* BaThV2O8 (P-3m1, No. 164): r2SCAN ab-plane hole mass 2.1 m₀, mh* (∥ c) 38 m₀
* ordered KMgP0.5As0.5 (P4mm, No. 99): PBEsol formation energy per atom -0.67 eV per atom
* CaMg5Bi3 (P312, No. 149): r2SCAN average volume per atom 28.8 Å³ per atom
* AlGeP (P3m1, No. 156): HSE06 calculated band gap 1.29 eV
* ordered K0.5Li0.5BeP (P-3m1, No. 164): PET-OMAD-S+D3(BJ) (machine-learned potential) average volume per atom 15.7 Å³ per atom
* YNiO2 (C2/m, No. 12): r²SCAN+U formation energy per atom -2.48 eV per atom
* Y3Mg2Os (P4/mmm), spin-orbit: if heavy: the bands' velocities (r²SCAN, with PBEsol's spin-orbit correction) Drude plasma frequency from r2SCAN, SOC-corrected where applicable 3.05 eV
* Hf2WSi6 (C222): PBEsol frequency of the lowest Γ-point optical mode (negative values denote imaginary frequencies) 90.47 cm⁻¹, λ 0.250, mean free path of electrons at 300 K 14.79 nm
* orthorhombic PtSi(011)/trigonal BaZnO2(10-10): r²SCAN+rVV10 with HSE06 band edges (remark: this method failed a lab check: a barrier's change between two metals on one substrate) Schottky barrier height for electrons 0.623 eV, Schottky barrier height for holes 3.36 eV
* CoNi2B2 (C2/m, No. 12): r2SCAN maximum magnetic moment on an individual atom 0.64 μB, Js 0.00 T, absolute spin polarisation at the Fermi level 0.00 %, energy of the lowest non-ferromagnetic order relative to the ferromagnetic state -9 meV per magnetic atom
* NbPtAu (Cmcm, No. 63): r2SCAN density of states at the Fermi energy including spin-orbit interaction 0.58 per eV per atom
* W2OsB2 (Pnnm, No. 58): r2SCAN (remark: metallic, and in good metals electrons carry most of the heat) K/μ 2.14, longitudinal elastic wave velocity (vl) 5.86 km s⁻¹, transverse elastic wave velocity vt 3.14 km s⁻¹, vm 3.51 km s⁻¹, Debye temperature 467 K, amorphous limit of the lattice thermal conductivity 1.4 W/(m K)
* GaCrO3 (C2/c, No. 15): r²SCAN+U rms displacement of O along the a axis at 298 K 0.075 Å, root mean square displacement (RMSD) of O along the crystallographic b axis at 298 K 0.071 Å, rms vibrational amplitude of oxygen in the c direction at 298 K 0.067 Å
* Ga2B3P5 (Imm2, No. 44): PET-OMAD-S (machine-learned potential) frequency of the lowest Γ-point optical mode (negative values denote imaginary frequencies) 88.62 cm⁻¹, direction-averaged lattice contribution to the thermal conductivity at 300 K 46.86 W/(m K), direction-averaged lattice contribution to the thermal conductivity at 300 K with every element isotopically pure 49.75 W/(m K)
* Ca5Mg2 (R-3m, No. 166): r2SCAN N(EF) 0.89 per eV per atom
* Y5Pd4Ga (P4/mmm, No. 123): r2SCAN ε2 at 0.5 eV excluding the intraband (Drude) term 73, ε2 at 0.75 eV excluding the intraband (Drude) term 35, ε2 at 1 eV excluding the intraband (Drude) term 21, ε2 at 1.25 eV excluding the intraband (Drude) term 17, ε2 at 1.5 eV excluding the intraband (Drude) term 15, ε2 at 2 eV excluding the intraband (Drude) term 11